r²SCAN+rVV10 predicts that C16H13N3O4S2 [P-1] has an electron mass (at 7° from [011]) of 20 m_e and an electron mass (at 24° from b) of 27 m_e.
r²SCAN predicts that Al2SiS [I-42d] has an electron mass (in the ab plane) of 0.45 m_e and an electron mass (along c) of 0.34 m_e.
r²SCAN+rVV10 predicts that trigonal InSb₃F₁₈ [P-3c1, trigonal] has an electron mass (in the ab plane) of 0.83 m_e and an electron mass (along c) of 0.65 m_e.
r²SCAN+rVV10 predicts that monoclinic C₁₀H₁₀CdCl₂N₂S₂ [C2/c, monoclinic] has an electron mass (at 11° from c) of 3.0 m_e, an electron mass (along b) of 3.5 m_e and an electron mass (at 11° from the normal to the bc plane) of 8.4 m_e.
r²SCAN+rVV10 gives monoclinic YICl [C2/m, monoclinic] an electron mass (along b) of 0.50 m_e, an electron mass (at 20° from the normal to the ab plane) of 5.9 m_e and an electron mass (along [10−1]) of 21 m_e.
r²SCAN predicts that Li2B10H10 [P6422] has an electron mass (in the ab plane) of 2.9 m_e and an electron mass (along c) of 3.8 m_e.
r²SCAN+rVV10 predicts that orthorhombic BNH₂Br₂ [Cmc2₁, orthorhombic] has an electron mass (along c) of 0.62 m_e, an electron mass (along a) of 1.1 m_e and an electron mass (along b) of 1.2 m_e.
r²SCAN gives orthorhombic Ag₂O(SeO₄) [Pnnm, orthorhombic] an electron mass (along c) of 0.69 m_e, an electron mass (along a) of 14 m_e and an electron mass (along b) of 35 m_e.